First-principles data

According to r²SCAN, Mg2GaSbO6 [#146] has a spontaneous polarization Ps of 74.8 μC/cm², an upper bound on the polarization switching barrier of 92.8 meV atom⁻¹, a polar well depth ΔE per atom (upper bound) of 49.7 meV atom⁻¹, an intrinsic coercive field Ec (upper bound) of 67.5 MV/cm and an energy of the nonpolar reference structure relative to the polar phase of 49.7 meV atom⁻¹.

According to LDA (VWN), CrIr3 [Pm-3m] (-0.75% biaxial strain in the (110) plane) has a mean density of states in a window of roughly ±0.2 eV centred on EF of 0.746 states/eV per atom, a mean carrier speed at the Fermi energy of 5.422 10⁵ m/s, a spin polarization ratio near the Fermi energy of 38.82 % and a largest on-site spin moment of 1.458 μB.

According to r²SCAN, TmTcF7 [#4] has a maximum atomic-sphere spin moment excluding 4f moments of 1.72 μB and a stabilization energy of the best altermagnetic state over the best competing magnetic state of -0.3 meV per magnetic atom.

According to GGA-PBEsol, AlB2N3 [#115] (+0.5% (001) biaxial strain) (remark: without LO-TO splitting) has a highest optical phonon frequency at Γ of 1143 cm⁻¹.

At the HISS level, HfGa2Al3 [#115] shows a volume of 18 Å3/atom.

According to r²SCAN, La2Al3 [Cmce] has a ρλ figure of merit along the worst transport axis of 40.1 ×10⁻¹⁶ Ω m².

At the r²SCAN+U level, Y2NiRhO6 [#14] (calculated at 600 K) shows a Λ_median of heat-carrying phonons of 15 nm, a median vg (heat carriers) of 3.1 km/s and a median relaxation time of heat-carrying phonons of 3.7 ps.

At the r²SCAN level, La8AuGe5 [#82] shows a La–Ge nearest-neighbor distance of 3.06 Å and a La–Au nearest-neighbor distance of 3.08 Å.

According to r²SCAN, EuPdGa3 [#63] has a mean atoms-in-molecules (AIM) basin volume for Eu of 19.8 Å³, a mean atoms-in-molecules (AIM) basin volume for Pd of 22.1 Å³ and a mean atoms-in-molecules (AIM) basin volume for Ga of 18.4 Å³.

At the GGA-PBEsol level, MnRuIr4 [#10] shows a net spin moment of 0.3 Bohr magnetons per atom.

According to r²SCAN with HSE06 band edges, interstitial Y in YCuS2 [Pnma] (in the growth that favours it most) has a charge-state +3 formation energy (EF at the VB maximum) of -0.67 eV, a charge-state +2 formation energy (EF at the VB maximum) of 0.95 eV, a charge-state +1 formation energy (EF at the VB maximum) of 3.00 eV and a charge-state 0 formation energy (EF at the VB maximum) of 5.54 eV.

According to HSE06@PBE, Tl2SnCl6 [#225] (-0.75% (001) biaxial strain) has a calculated smallest direct gap of 3.595 eV.

At the r²SCAN+rVV10 level, Cs3Bi2UTe6 [C2/m] shows an average Bader charge of Cs of 0.75 e, an average Bader charge of Bi of 0.89 e, an average Bader charge of U of 1.73 e and an average Bader charge of Te of -0.96 e.

At the r²SCAN level, Rb2KNaO2 [#72] shows an electron band mass of 0.38 m0.

According to GGA-PBEsol, a B_C center (next to 5 Hf and 1 Mo) in Hf3MoC4 [#2] (site fraction 1/16) has a mean density of states in a window of roughly ±0.4 eV centred on EF of 0.314 states/eV per atom.

At the HSE06 level, CH5O3P [P21/c] shows a calculated minimum vertical gap between the valence and conduction bands of 8.12 eV and a calculated band gap with SOC of 8.12 eV.